Calculated properties

| Crystal | Method | Remark | Result |
|---|---|---|---|
| LaCrO₃(001) on a rhombohedral LaAlO₃(101̄4) substrate | r2SCAN+rVV10 with HSE06 band edges | - | valence offset (film less substrate) 0.86 eV; conduction offset (film less substrate) 0.03 eV |
| RbH(100) on a TiO₂(100) (P4₂/mnm) substrate | r2SCAN+rVV10 with HSE06 band edges | - | valence offset (film less substrate) 2.56 eV; conduction offset (film less substrate) 3.08 eV |
| GdTaO₄(010) on a HfSiO₄(110) substrate | r2SCAN+rVV10 with HSE06 band edges | 4f levels left out | valence offset (film less substrate) 0.566 eV; conduction offset (film less substrate) -1.12 eV |
| R-3m RbNdS2(10-14) on P21/c As2Se3(010) | r2SCAN+rVV10 with HSE06 band edges | 4f levels left out | valence offset (film less substrate) 0.17 eV; conduction offset (film less substrate) 1.28 eV |
| TlInSe₂(110) on a K₂S(111) substrate | r2SCAN+rVV10 with HSE06 band edges | - | valence offset (film less substrate) 0.73 eV |
| R-3m SrCN2(01-12) on I-42d AgInTe2(001) | r2SCAN+rVV10 with HSE06 band edges | - | valence offset (film less substrate) -0.0318 eV; conduction offset (film less substrate) 3.58 eV |
| NaMgF₃(001) on a K₂SO₄(001) substrate | r2SCAN+rVV10 with HSE06 band edges | - | valence offset (film less substrate) -1.87 eV; conduction offset (film less substrate) 0.161 eV |
| RbBr(100) on a TbN(100) substrate | r2SCAN+rVV10 with HSE06 band edges | 4f levels left out | valence offset (film less substrate) -3.60 eV; conduction offset (film less substrate) 1.03 eV |
| BiInO₃(100) on a KZnF₃(110) substrate | r2SCAN+rVV10 with HSE06 band edges | - | valence offset (film less substrate) 1.82 eV |
| Ag₂ZnSnS₄(001) on a K₂O(111) substrate | r2SCAN+rVV10 with HSE06 band edges | - | valence offset (film less substrate) -0.57 eV; conduction offset (film less substrate) -2.46 eV |
| ScNiSb(100) on a Ba₂In₂O₅(100) substrate | r2SCAN+rVV10 with HSE06 band edges | - | valence offset (film less substrate) 1.47 eV; conduction offset (film less substrate) -0.352 eV |
| cubic C(110) on a Rh₂S₃(010) substrate | r2SCAN+rVV10 with HSE06 band edges | - | valence offset (film less substrate) -1.15 eV; conduction offset (film less substrate) 3.01 eV |
| PbTe(111) on a PtS₂(0001) substrate | r2SCAN+rVV10 with HSE06 band edges | - | valence offset (film less substrate) 0.93 eV |
| AlP(100) on a ZnAl₂Te₄(100) substrate | r2SCAN+rVV10 with HSE06 band edges | - | valence offset (film less substrate) -0.73 eV; conduction offset (film less substrate) -0.66 eV |
| MgF₂(100) on a La₃TaO₇(001) substrate | r2SCAN+rVV10 with HSE06 band edges | - | valence offset (film less substrate) -3.38 eV; conduction offset (film less substrate) 1.32 eV |
| KCl(110) on an InGaSb₂(112) [zincblende (110)] substrate, fit 3 | r2SCAN+rVV10 with HSE06 band edges | - | valence offset (film less substrate) -4.39 eV; conduction offset (film less substrate) 2.09 eV |